First-principles data

YZrGa in P4/nmm / r²SCAN / magnetisation 0.021 T / spin polarisation at Fermi level 20 %
La2Mg4RhPd in Amm2 / r²SCAN / elastic constant (C11) 75.3 GPa / elastic constant (C12) 53.6 GPa / elastic constant (C13) 35.6 GPa / elastic constant (C22) 67.0 GPa / elastic constant (C23) 34.8 GPa / elastic constant (C33) 106 GPa
CuF2·2H2O in C2/m / r²SCAN+rVV10 / elastic constant (C44) 20.5 GPa / elastic constant (C55) 33.0 GPa / elastic constant (C66) 25.2 GPa / elastic constant (C15) 19.4 GPa / elastic constant (C25) 30.9 GPa / elastic constant (C35) 34.4 GPa
V12RhSn3 in Pmmm / r²SCAN / calculated band gap 0.00 eV
Sr2CuMnO3S in P4/nmm / r²SCAN / bulk modulus 101 GPa
Cs$_3$TlV$_2$Br$_9$ in C2/m / HSE / calculated least direct gap 1.66 eV / calculated band gap with spin-orbit coupling 0.57 eV
Ca$_2$YPd$_9$ in P4/mmm / r²SCAN / elastic constant (C11) 146 GPa / elastic constant (C12) 105 GPa / elastic constant (C13) 103 GPa / elastic constant (C33) 143 GPa / elastic constant (C44) 58.9 GPa / elastic constant (C66) 58.9 GPa
ordered Ga$_{0.75}$Al$_{0.25}$As$_{0.5}$Sb$_{0.5}$ in R3m, +2% uniaxial strain along [1-100] / GGA-PBEsol / volume 26.0 Å³/atom
BaMnFeF$_7$ in P2$_1$/c / r²SCAN+U / electrons per atom (filled shells, Ba 5p) 6.0 / band centre from the valence band top (filled shells, Ba 5p) -11.25 eV / electrons per atom (filled shells, Mn 3d) 5.1 / band centre from the valence band top (filled shells, Mn 3d) -1.77 eV / electrons per atom (filled shells, Fe 3d) 5.5 / band centre from the valence band top (filled shells, Fe 3d) -7.00 eV
AgGaSiSe$_4$ in I$\bar{4}$ / r²SCAN+SOC / energy of formation -0.53 eV/atom
CoCN$_2$ in P6$_3$/mmc / HSE / electronic permittivity 5.03 / refractive index 2.24 / birefringence 0.916 / reflectance below the gap 0.147 / electronic polarisability 5.57 Å³ per formula unit
amorphous As$_{31}$Ge$_{27}$S$_{27}$Se$_{15}$ / r²SCAN (remark: a learned potential made the glass) / static dielectric constant 13.444
K2CaCeTe4 in P2/m / r²SCAN+SOC / r2SCAN gap with the coupling 0.42 eV
Ta7Mn6 in R-3m / r²SCAN / net moment 0.00 μB/atom
MnIrPtGa in I$\bar{4}$m2 / r²SCAN / resistivity times mean free path along worst axis 31.1 ×10⁻¹⁶ Ω m²
Sc$_4$RuZnGa$_2$ in R$\bar{3}$m / r²SCAN / mean interband ε2 from 800 to 2500 nm 34
YCuPb in P6$_3$mc / r²SCAN+SOC (remark: The undoped crystal's own electrons and holes change the coefficient by 10 μV/K or more up to 10²⁰ per cm³ at 300 K, up to 10²⁰ at 600 K and up to 10²¹ at 900 K, and the second set's often at heavier doping and lower temperature too. Those values, of which some even have their sign reversed, hang on the overlap, and on giving electrons and holes the same relaxation time. r2SCAN can close a real gap. HSE06 gives these bands no gap) / undoped Seebeck coefficient (300 K) -17 μV/K / undoped Seebeck coefficient (600 K) -29 μV/K / undoped Seebeck coefficient (900 K) -35 μV/K
NiFe$_8$Pt$_3$ in P2/m / PET-OMat-S (machine-learned potential) / energy of formation -0.11 eV/atom
NaInI$_4$ in P2$_1$/c / r²SCAN+rVV10 / electron mass (normal to the bc plane) 0.77 m_e / electron mass (along b) 2.5 m_e / electron mass (along c) 2.5 m_e
monoclinic AcCsHgS₃ in P2₁/m / r²SCAN+rVV10 / volume 33.7 Å³/atom
TlYS$_2$ in R$\bar{3}$m / r²SCAN / calculated band gap 1.79 eV
Li$_3$PSe$_4$ in Pmn2$_1$, -1.6% biaxial strain in the (010) plane / r²SCAN+D3(BJ) (remark: doubtful) / hole mass (harmonic mean over directions) 1.290 m_e
rutile GeO$_2$ in P4$_2$/mnm, vacancy–As complex (VO–AsGe) / HSE / metastable transition level above valence band (0/-1) 3.60 eV / metastable transition level below conduction band (0/-1) 0.14 eV
Nb$_4$SiB in P4/mcc / r²SCAN (remark: metallic, and in good metals electrons carry most of the heat) / bulk over shear modulus 1.58 / longitudinal sound speed 7.21 km/s / transverse sound speed 4.22 km/s / mean sound speed 4.68 km/s / Debye temperature 565 K / minimum lattice thermal conductivity 1.4 W/(m K)
TmSb in Fm-3m / GGA-PBEsol / net moment 0.76 μB/atom
(110)-oriented PdZn$_8$ surface in I4/mmm, 11.5 Å film / GGA-PBEsol / surface energy 1.23 J/m2
Sc5Te4Se4 in P-1 / r²SCAN+rVV10 / bulk modulus 42 GPa
Hf2V2N3 in I4/mmm / MACE-MPA-0 (machine-learned potential) / elastic constant C44 78.41 GPa / Poisson's ratio (Hill average) 0.293 / longitudinal speed of sound in a polycrystal 5.787 km/s / transverse speed of sound in a polycrystal 3.129 km/s / elastic Debye temperature 457.7 K
BaBiO(BO$_3$) in Pnma / r²SCAN / mean on site force constant (Ba) 95 N/m / mean on site force constant (Bi) 277 N/m / mean on site force constant (B) 618 N/m / mean on site force constant (O) 258 N/m
Y$_6$AlSi$_2$ in Immm / r²SCAN / volume 26.1 Å³/atom
Mg$_3$S$_2$Se in Immm, As-on-S substitution (AsS), 1 in 18 / GGA-PBEsol / net spin moment of the cell 1 μB / largest spin moment on one atom 0.341 μB
BaLaP$_2$O$_8$ in P$\bar{3}$m1, on the lattice of BaScP2O8 / HSE / density of states within about 0.4 eV of the Fermi level 0.597 states/eV per atom